DFT results

compound  space group  theory  result
monoclinic C4H10Cl4O2W  Cc  r2SCAN+rVV10  band gap pressure coefficient -27.0 meV/GPa; theoretical derivative of the band gap with respect to ln V 0.32 eV; theoretical derivative of the smallest direct gap with respect to ln V 0.23 eV; logarithmic derivative of the magnetic moment with respect to volume 0.02; bulk modulus of elasticity 11.8 GPa
triclinic C14H28Cu2O20  P-1  r2SCAN+rVV10  band gap pressure coefficient 61.2 meV/GPa; theoretical derivative of the band gap with respect to ln V -1.91 eV; theoretical derivative of the smallest direct gap with respect to ln V -1.89 eV; bulk modulus of elasticity 31.2 GPa
SrGe2F6  C2/m  r2SCAN+rVV10  band gap pressure coefficient -85.9 meV/GPa; theoretical derivative of the band gap with respect to ln V 2.97 eV; theoretical derivative of the smallest direct gap with respect to ln V 3.69 eV; bulk modulus of elasticity 34.6 GPa
rhombohedral Cr3RhS6  R-3  r²SCAN  band gap pressure coefficient -28.4 meV/GPa; theoretical derivative of the band gap with respect to ln V 2.34 eV; logarithmic derivative of the magnetic moment with respect to volume 0.44; bulk modulus of elasticity 82.4 GPa
In2SiF8  C2/m  r2SCAN+rVV10  band gap pressure coefficient 15.6 meV/GPa; theoretical derivative of the band gap with respect to ln V -0.71 eV; theoretical derivative of the smallest direct gap with respect to ln V -1.53 eV; bulk modulus of elasticity 45.9 GPa
LaCuSnSe3  P21/m  r2SCAN+rVV10  band gap pressure coefficient -91.6 meV/GPa; theoretical derivative of the band gap with respect to ln V 3.56 eV; bulk modulus of elasticity 38.9 GPa
CdV2(P2O7)2  P-1  r2SCAN+U  band gap pressure coefficient -19.1 meV/GPa; theoretical derivative of the band gap with respect to ln V 1.42 eV; theoretical derivative of the smallest direct gap with respect to ln V 1.31 eV; logarithmic derivative of the magnetic moment with respect to volume 0.04; bulk modulus of elasticity 74.5 GPa
Ba3Hf2Se7  I4/mmm  r2SCAN+rVV10  band gap pressure coefficient -33.9 meV/GPa; theoretical derivative of the band gap with respect to ln V 1.98 eV; theoretical derivative of the smallest direct gap with respect to ln V 2.50 eV; bulk modulus of elasticity 58.5 GPa
trigonal KW3Cl9  P-31m  r2SCAN+U  band gap pressure coefficient -28.5 meV/GPa; theoretical derivative of the band gap with respect to ln V 0.40 eV; theoretical derivative of the smallest direct gap with respect to ln V 0.27 eV; logarithmic derivative of the magnetic moment with respect to volume 0.65; bulk modulus of elasticity 14.2 GPa
CuZnP2O7  P-1  r²SCAN  band gap pressure coefficient -7.1 meV/GPa; theoretical derivative of the band gap with respect to ln V 0.82 eV; theoretical derivative of the smallest direct gap with respect to ln V 0.68 eV; logarithmic derivative of the magnetic moment with respect to volume 0.06; bulk modulus of elasticity 115 GPa
triclinic ZnNiF4  P-1  r2SCAN+U  band gap pressure coefficient 9.3 meV/GPa; theoretical derivative of the band gap with respect to ln V -0.76 eV; theoretical derivative of the smallest direct gap with respect to ln V -0.79 eV; logarithmic derivative of the magnetic moment with respect to volume 0.01; bulk modulus of elasticity 81.3 GPa
monoclinic tritin tetraoxide  P2_1/c  r2SCAN+rVV10  band gap pressure coefficient -176 meV/GPa; theoretical derivative of the band gap with respect to ln V 5.93 eV; bulk modulus of elasticity 33.8 GPa